First-principles data

r²SCAN predicts that Au2AgCu2Sn (space group P-4m2) has a resistivity times mean free path, ρλ (along c) of 13.80 10⁻¹⁶ Ω m².
r²SCAN gives TiAg (space group P-6m2) (SL with (m, n) = (1, 1)) a resistivity times mean free path, ρλ (along c) of 8.791 10⁻¹⁶ Ω m².
r²SCAN gives PdNiGe (space group P4/nmm) a resistivity times mean free path, ρλ (along c) of 31.72 10⁻¹⁶ Ω m².